Computed values

compound; symmetry; functional; result
MgGa2; Fd-3m; r2SCAN meta-GGA; unit cell volume (Z = 8) 440.0 Å³
GaNi2Y; R-3m; MACE-MPA-0 (machine-learned potential); "unit cell volume (hexagonal axes) 205.4 Å³; number of formula units Z 3; volume per atom 17.11 Å³"
CaTe (calcium monotelluride); P6_3/mmc; r2SCAN meta-GGA; "unit cell volume 391.2 Å³; number of formula units Z 6"
AlIrNiMn; F-43m; r2SCAN meta-GGA; unit cell volume (16 atoms) 209.1 Å³
Fe4NiInGa; Cm; r2SCAN meta-GGA; unit cell volume (Z = 2) 183.3 Å³
In4P3As; I-42m; GFN1-xTB (tight binding); "unit cell volume 430.6 Å³; number of formula units Z 2"
K5CuSb2; R-3m; PBE+D3(BJ); unit cell volume (hexagonal axes, 24 atoms) 823.5 Å³
In3Pt2; P-3m1; DFT (PBEsol); unit cell volume (5 atoms) 99.15 Å³
SnIrTeSe6; P2/m; r²SCAN+rVV10; unit cell volume (18 atoms) 439.0 Å³
SrIr2In5; Immm; r2SCAN meta-GGA; "unit cell volume (16 atoms) 374.9 Å³; volume per atom 23.43 Å³"
Cs2Te (caesium telluride); P6_3/mmc; r²SCAN+rVV10; "unit cell volume 280.7 Å³; number of atoms in the cell 6"
Sn2Ge3Te5; Immm; DFT (PBEsol); "unit cell volume 557.6 Å³; number of formula units Z 2"